SrRuPF (P4/nmm)
functional: r2SCAN+rVV10
formation energy: -2.27 eV/atom

Mn2BrCl3 (P2_1)
functional: r2SCAN+U+rVV10
formation energy: -1.52 eV/atom